Computed values

At the PBE0@PBE level, wurtzite ZnO (#186) (+1.5% uniaxial strain along [0001]) shows a computed direct band gap of 3.281 eV. Measurements on unstrained ZnO (hexagonal, P63mc) find a band gap of 3.3 eV.